| Compound | Space group | System | Method | max. power factor/τ (T = 300 K) [×10¹⁰ W/(m K² s)] | max. power factor/τ (T = 600 K) [×10¹⁰ W/(m K² s)] | max. power factor/τ (T = 900 K) [×10¹⁰ W/(m K² s)] |
|---|---|---|---|---|---|---|
| orthorhombic Al<sub>2</sub>GeO<sub>5</sub> | Cmcm, orthorhombic | mobile holes (h⁺) | r2SCAN + spin-orbit coupling | 25 | 39 | 43 |
| monoclinic Mo<sub>2</sub>O<sub>8</sub>Zr | C2/m, monoclinic | mobile holes (h⁺) | HSE06 + spin-orbit coupling | 11 | 23 | 28 |
| tetragonal ordered Mg<sub>0.9375</sub>Zn<sub>0.0625</sub>O | P4/mmm, tetragonal | electrons as charge carriers | HSE06 + spin-orbit coupling | 2.5 | 6.9 | 12 |